First-principles data

Within r²SCAN+D3(BJ), a sheet of TiSSe (P3m1) (3 layers) is found to have an energy of cleavage of 0.44 J m⁻².